{"compound": "ordered AgGa0.5Al0.5Te2", "space_group": "#82", "method": "r2SCAN + SOC", "intrinsic Seebeck coefficient at 600 K with DOS scattering [uV/K]": -843, "intrinsic Seebeck coefficient at 900 K with DOS scattering [uV/K]": -550}
{"compound": "ordered Mg0.5Zn0.5Te", "space_group": "#122", "system": "F replacing Te (F_Te), in the growth environment that most promotes this defect", "method": "r2SCAN+rVV10 with HSE06 band edges", "defect formation energy at the valence band maximum (q = +1) [eV]": 0.43, "defect formation energy at the valence band maximum (q = -1) [eV]": 3.75, "defect formation energy at the valence band maximum (q = -2) [eV]": 6.85, "defect formation energy at the valence band maximum (q = -3) [eV]": 9.64}